First-principles data

We ran r2SCAN+rVV10 shifted to the HSE06 gap on C6H6NNaO3S (P21/c) and found that its optical absorption edge at 1 μm⁻¹ (direct transitions only) is 4.40 eV, its calculated absorption onset relative to the band gap is 0.27 eV, its optical absorption edge at 10 μm⁻¹ (direct transitions only) is 4.47 eV, its α_direct at λ = 589 nm is 0.00 per μm and its η_max of an ideal 0.5 μm thick solar cell (direct transitions only) is 0.0 %.

When lithium lead bismuth fluoride (LiPbBiF8) (I-4) is calculated with r2SCAN shifted to the HSE06 gap, the optical absorption edge at 1 μm⁻¹ (direct transitions only) is 4.07 eV, the calculated absorption onset relative to the band gap is 0.00 eV, the optical absorption edge at 10 μm⁻¹ (direct transitions only) is 4.16 eV, the α_direct at λ = 589 nm is 0.00 per μm and the η_max of an ideal 0.5 μm thick solar cell (direct transitions only) is 0.0 %.

When cesium indium neptunium chloride (CsIn2NpCl6) (R3) is calculated with r2SCAN+rVV10 shifted to the HSE06 gap, the optical absorption edge at 1 μm⁻¹ (direct transitions only) is 3.93 eV, the calculated absorption onset relative to the band gap is 0.32 eV, the optical absorption edge at 10 μm⁻¹ (direct transitions only) is 4.95 eV, the α_direct at λ = 589 nm is 0.00 per μm and the η_max of an ideal 0.5 μm thick solar cell (direct transitions only) is 0.2 %.

We ran r2SCAN shifted to the HSE06 gap on cesium magnesium aluminum hydride (CsMgAlH6) (Imma) and found that its optical absorption edge at 1 μm⁻¹ (direct transitions only) is 5.17 eV, its calculated absorption onset relative to the band gap is 0.54 eV, its optical absorption edge at 10 μm⁻¹ (direct transitions only) is 5.25 eV, its α_direct at λ = 589 nm is 0.00 per μm and its η_max of an ideal 0.5 μm thick solar cell (direct transitions only) is 0.0 %.